First-principles data

Na5H4Cl (Immm) by SOGGA → formation energy -0.47 eV per atom
forsterite (Mg2SiO4) (Pnma) by r²SCAN → formation energy -3.09 eV per atom [measured: formation enthalpy = -2174 kJ/mol (298 K)]
Fe2ZrGe2 (I4/mmm) by GGA-PBEsol → formation energy -0.42 eV per atom
Cr5B (chromium boride) (Pmmm) by r²SCAN → formation energy -0.09 eV per atom
Cs2PuAs2O6 (C2/m) by r²SCAN+rVV10 → formation energy -2.12 eV per atom
Ta8Nb2MnMo intermetallic (I4/mmm) by SevenNet-0 (machine-learned potential) → formation energy -0.07 eV per atom
Chevrel-phase YMo6S8 (R-3) by r²SCAN → formation energy -1.06 eV per atom
Tl3(SeO4)2 (R-3m) by r²SCAN+rVV10 → formation energy -0.87 eV per atom
CeDyZn2As2O2 (P4mm) by r²SCAN → formation energy -2.03 eV per atom
TaNb2Mo intermetallic (F-43m) by r²SCAN → formation energy -0.07 eV per atom
CaIn2Se4 (calcium indium selenide) (Fd-3m) by GGA-PBEsol → formation energy -0.85 eV per atom
Cs2Sc2ZrS6 (C2/m) by r²SCAN+rVV10 → formation energy -2.01 eV per atom
Sn2NbTe6 (tin niobium telluride) (P2/m) by r²SCAN+rVV10 → formation energy -0.24 eV per atom
C8H16B2CaN4 (Ccce) by r²SCAN+rVV10 → formation energy -0.12 eV per atom
LaBiS (lanthanum bismuth sulfide) (I4/mmm) by r²SCAN+rVV10 → formation energy -1.72 eV per atom
RbV2IO8 (C2/m) by r²SCAN → formation energy -1.80 eV per atom
Li47MoO23N (Pm) by r²SCAN → formation energy -1.75 eV per atom
CoPd2Al3 intermetallic (P4/mmm) by r²SCAN → formation energy -0.76 eV per atom
rocksalt silver bromide by GGA-PBEsol → formation energy -0.38 eV per atom [measured: formation enthalpy = -100.4 kJ/mol (298.15 K)]
Cr5Si3B (P63/mcm) by r²SCAN → formation energy -0.23 eV per atom
Sc2HfRh5Si2 (P4/mbm) by r²SCAN → formation energy -1.07 eV per atom
Pb4Zr3TiO12 (PZT 75/25) (Cm) by r²SCAN → formation energy -2.66 eV per atom
Ag2In3Sn (C2/m) by optB88-vdW → formation energy 0.08 eV per atom
PdBe8Sn3Si4As16 (I-4) by r²SCAN → formation energy -0.22 eV per atom
Na2IrO3 (C2/m) by vdW-DF2 → formation energy -1.53 eV per atom
ScB3N4 (Pm) by GGA-PBEsol → formation energy -1.06 eV per atom
SrLa3Cu2O8 (strontium lanthanum copper oxide) (Amm2) by r²SCAN → formation energy -2.68 eV per atom
HfTi2Te6 (hafnium titanium telluride) (P-31m) by r²SCAN+rVV10 → formation energy -0.87 eV per atom
Ti11CuP8 (titanium copper phosphide) (Pbam) by r²SCAN → formation energy -1.21 eV per atom
Ba2Pt2In3Sn (Cm) by r²SCAN → formation energy -0.79 eV per atom
Ir3Pt2Bi2Sb4 (iridium platinum bismuth antimonide) (P-3m1) by r²SCAN+D4 → formation energy -0.29 eV per atom
CoNi7B4 (Cmm2) by GGA-PBEsol → formation energy -0.34 eV per atom